Simulation summary

Crystal; Space group; Method; Incompressibility K [GPa]
SnBiAgTe3; P2_1/m; r2SCAN+rVV10; 33.7